First-principles data

r2SCAN gives Sr6Zn5Ga in Cmmm, No. 65 an occupation n_3d per Zn atom of 10, a normalized first moment of the occupied Zn 3d projected density of states about E_F of -7.20 eV, an occupation n_4s per Ga atom of 1.7, a normalized first moment of the occupied Ga 4s projected density of states about E_F of -5.59 eV, an occupation n_4p per Ga atom of 3.3 and a normalized first moment of the occupied Ga 4p projected density of states about E_F of -0.94 eV.

r2SCAN+rVV10 gives Rb6CaTe4 in P63mc a V/N of 45.9 Å³ per atom.

PBEsol predicts that Hf substituting for Nb in A15 Nb3Si in Pm-3n (1 in 24) has a ΔE_sub of 0.35 eV.

TASK predicts that In5AlP4As2 in P3m1, No. 156 (remark: doubtful) has a conduction-band effective mass of 0.13 mₑ.

PBEsol predicts that Ba2SnTeS6 in Pmn21, No. 31 has a conduction-band effective mass of 0.71 mₑ.

r2SCAN gives MgScCrS4 in Imma, No. 74 (calculated at 300 K) a lattice thermal conductivity κ_L in the a direction of 14 W/m·K, a lattice thermal conductivity κ_l in the b direction of 13 W/m·K and a lattice thermal conductivity along [001] of 13 W/m·K.

r2SCAN+rVV10 with HSE06 band edges predicts that a MgF2(100)/CaTe(100) stack has a VBO (MgF2 − CaTe) of -6.52 eV and a CBO (MgF2 − CaTe) of 1.09 eV.

r2SCAN with spin–orbit coupling predicts that mobile holes (h⁺) in ζ-V2O5 (remark: The holes are so heavy that they may hop rather than move in bands, which the calculation assumes) has a maximum power factor divided by relaxation time at 300 K of 6.5 ×10¹⁰ W/(m K² s), a maximum power factor divided by relaxation time at 600 K of 8.1 ×10¹⁰ W/(m K² s) and a maximum power factor divided by relaxation time at 900 K of 10 ×10¹⁰ W/(m K² s).

r2SCAN gives A15 Ta3Pt (remark: metallic, and in good metals electrons carry most of the heat) a B/G ratio of 2.20, a longitudinal sound velocity v_L of 4.65 km s⁻¹, a shear-wave speed c_s of 2.47 km s⁻¹, an average sound velocity of 2.76 km s⁻¹, a Debye temperature (Θ_D) of 319 K and a minimum lattice thermal conductivity of 0.80 W/m·K.

r2SCAN+rVV10 predicts that ordered BaHf0.5Zr0.5S3 in Fm-3m, No. 225 has a mean Bader charge on barium atoms of 1.58 e, a mean Bader charge on hafnium atoms of 2.26 e, a mean Bader charge on zirconium atoms of 2.21 e and a mean Bader charge on sulfur atoms of -1.27 e.

DD-PBE0 gives KVCl6 in R-3 a calculated energy gap of 2.38 eV.

r2SCAN with HSE06 band edges predicts that Sn_i in tetragonal SrSnO3 (remark: further charges may be stable) has a trap level E_t − E_v (4+/2+) of 2.13 eV, a trap depth E_c − E_t (4+/2+) of 1.35 eV, a trap level E_t − E_v (2+/+) of 3.42 eV, a trap depth E_c − E_t (2+/+) of 0.05 eV, a trap level E_t − E_v (+/0) of 3.46 eV and a trap depth E_c − E_t (+/0) of 0.01 eV.

SCAN predicts that Zr2Ge in P4/nmm, No. 129 has a DOS within ~0.2 eV of E_F of 0.641 states/eV per atom.

r2SCAN+D3(BJ) gives C6H5N3OS in P21, No. 4 a wavenumber of the lowest-lying optical phonon at the Brillouin zone centre (negative if imaginary) of 39.63 1/cm.

r2SCAN predicts that Y4GaSeS2 in P2/m, No. 10 has a second-order elastic constant C46 of 23.5 GPa.

r2SCAN gives CaFe2Al2B in P4/mmm, No. 123 a net magnetization of 0.00 μ_B/atom.

r2SCAN with spin–orbit coupling gives K6ICl5 in C2/m, No. 12 a spin splitting of the valence band of 0.00 meV, a spin-splitting coefficient α_VB of 0.00 eV Å, a CB spin splitting of 0.00 meV and a k-linear conduction-band spin-splitting coefficient of 0.00 eV Å.

r2SCAN+U predicts that ordered Sr0.5Ca0.5CuF4 in I-4, No. 82 has a V/N of 13.6 Å³ per atom.

r2SCAN predicts that Ta3B in Pmmn, No. 59 has a density ρ of 15.66 g cm⁻³, a ΔE vs. competing phases of 21 meV/atom, an E_coh of 7.96 eV/atom and a density of states at the Fermi level of 0.64 per eV per atom.

r2SCAN+rVV10 gives PuI2Cl6 in C2/c, No. 15 an average Bader volume of Pu of 18.9 Å³, an average Bader volume of I of 40.3 Å³ and an average Bader volume of Cl of 32.7 Å³.

r2SCAN+rVV10 shifted to the HSE06 gap gives C28H22N2Nd2O18 in P-1, No. 2 a real part of the refractive index at 589 nm with the electric field 18° off the b axis of 1.66, a RI at 589 nm (vibration direction 42° from a) of 1.82 and a n (λ = 589 nm, E at 50° to c) of 2.06.

r2SCAN+rVV10 gives amorphous Si0.6C0.4 (2.266 g/cc) (remark: a learned potential made the glass) a vibrational specific heat (harmonic, T = 100 K) of 0.217 kJ/(kg K), a vibrational specific heat (harmonic, T = 150 K) of 0.395 kJ/(kg K), a vibrational specific heat (harmonic, T = 200 K) of 0.548 kJ/(kg K), a vibrational specific heat (harmonic, T = 250 K) of 0.670 kJ/(kg K), a vibrational specific heat (harmonic, T = 300 K) of 0.765 kJ/(kg K) and a vibrational specific heat (harmonic, T = 400 K) of 0.894 kJ/(kg K).

r2SCAN gives Ir2CoGa in P4/mmm, No. 123 an average interband contribution to Im(ε) in the 800–2500 nm range of 25.

r2SCAN gives EuZnAsF in P4/nmm, No. 129 a compression modulus of 62 GPa.